Computed values

With r2SCAN0+SOC, we obtain for Ga5PAsSb3 in R3m a computed band-gap energy of 0.67 eV.

With HSE06, we obtain for Pb3Bi2O8 in C2/m a computed band-gap energy of 2.34 eV.

With HSE06, we obtain for K2CaPu3O12 in C2/m a computed band-gap energy of 2.60 eV.

Calculations on Li2BeC6H3 in P-3c1 with HSE06 yield a computed band-gap energy of 0.00 eV.